Computed values

## Zn2Rh5NiB2 [P4/mbm]
r²SCAN results
2p orbital population per B atom (occupied states): 2.4
EF-referenced center of mass of the occupied B 2p partial DOS: -4.90 eV

## C3H9N3O2 [P212121]
r2SCAN+rVV10 results
electron effective mass m*: 4.60 m0

## Tl2LiBr3 [Pnma]
r2SCAN+rVV10 results
energy above the convex hull: 17 meV per atom
cohesive energy Ec: 2.99 eV/atom
density ρ: 5.95 g/cm³
formation energy with SOC: -1.139 eV/atom

## Pt2YGe2 [P4/nmm]
r²SCAN results
modulus of elasticity in shear: 20.6 GPa
E-modulus: 59.1 GPa
Poisson's ratio (μ): 0.43
density ρ: 11.3 g/cm³
bulk modulus B: 141 GPa
universal elastic anisotropy index: 4.1

## Na4CoO3 [Cc]
r2SCAN+U results
dE_g/dP: 53.8 meV/GPa
calculated volumetric deformation potential of the energy gap: -2.74 eV
calculated logarithmic volume derivative of the minimum direct bandgap: -2.66 eV
log-log slope of magnetic moment versus volume: 0.01
bulk modulus B: 51.0 GPa

## ZnRh5Mg2As2 [P4/mbm]
r²SCAN results
imaginary part of the interband dielectric function at 0.5 eV: 66
imaginary part of the interband dielectric function at 0.75 eV: 50
imaginary part of the interband dielectric function at 1 eV: 38
imaginary part of the interband dielectric function at 1.25 eV: 26
imaginary part of the interband dielectric function at 1.5 eV: 21
imaginary part of the interband dielectric function at 2 eV: 15

## AuAg4Pd [C2/m]
r²SCAN results
imaginary part of the interband dielectric function at 0.5 eV: 67
imaginary part of the interband dielectric function at 0.75 eV: 38
imaginary part of the interband dielectric function at 1 eV: 14
imaginary part of the interband dielectric function at 1.25 eV: 8.0
imaginary part of the interband dielectric function at 1.5 eV: 7.0
imaginary part of the interband dielectric function at 2 eV: 8.6

## GdBaO2 [R-3m], (01-12)-oriented surface, terminated by a half-occupied layer of BaGd over O
r²SCAN results
perpendicular relaxation of the outermost gadolinium atoms away from the slab's central plane: -0.25 Å
perpendicular relaxation of the outermost barium atoms away from the slab's central plane: 0.68 Å